Computed values

We ran HSEsol on ordered Mg0.75Zn0.25Te in P-43m, no. 215 and found that its volume of the conventional unit cell (8 atoms) is 254.0 Å³.

When L12 Au3Cu is calculated with LDA, the volume of the conventional unit cell is 62.14 Å³, the number of formula units Z is 1 and the volume per atom is 15.54 Å³.

When PtCu in P3m1, no. 156 is calculated with CHGNet 0.3.0 (machine-learned potential), the volume of the conventional unit cell (6 atoms) is 84.04 Å³ and the volume per atom is 14.01 Å³.

We ran EAM (force field) on FeCo4Pt5 in Pmmm, no. 47 and found that its volume of the conventional unit cell is 128.7 Å³ and its number of atoms in the cell is 10.

When BaGe2O5 (barium digermanate) in Cmce, no. 64 is calculated with HSE06, the volume of the conventional unit cell is 787.8 Å³ and the number of atoms in the cell is 64.

We ran PET-MAD-S 1.6 (machine-learned potential) on Y4CNS2 in P2/m, no. 10 and found that its volume of the conventional unit cell (Z = 1) is 147.1 Å³.

We ran PBEsol on CuInTe2 in I-42d and found that its volume of the conventional unit cell (16 atoms) is 473.1 Å³ and its volume per atom is 29.57 Å³.

When Sr2RhNbO6 in R-3, no. 148 is calculated with r2SCAN, the volume of the conventional unit cell (hexagonal axes, 30 atoms) is 375.0 Å³ and the volume per atom is 12.50 Å³.

When rock-salt potassium bromide in Fm-3m, no. 225 is calculated with BLYP, the volume of the conventional unit cell is 316.6 Å³ and the number of atoms in the cell is 8.

We ran r2SCAN on CeIrIn2 in Cmcm, no. 63 and found that its volume of the conventional unit cell is 364.6 Å³ and its number of formula units Z is 4.

When ZnPbHgSnS4 in Pmm2 is calculated with r2SCAN, the volume of the conventional unit cell is 183.0 Å³ and the number of atoms in the cell is 8.

We ran SevenNet-0 (machine-learned potential) on Hf3VO8 in P-4m2, no. 115 and found that its volume of the conventional unit cell is 130.2 Å³, its number of atoms in the cell is 12 and its volume per atom is 10.85 Å³.